Calculated properties

With r2SCAN, we obtain for Ba$_{2}$RuN$_{3}$ (space group No. 64) a V$_{zz}$(Ru) of -5.88 ×10²¹ V/m², an EFG asymmetry (Ru) of 0.80, a size of the Ru NMR quadrupolar coupling C$_{Q}$ of 65.4 MHz and a highest Ru NQR frequency of 17.9 MHz.

Calculations on Hf3N4 (space group Fd-3m) with r2SCAN yield a static dielectric constant κ of 51.6. Experiment gives Hf3N4 (amorphous) a static permittivity of 30 (film, grown by atomic layer deposition).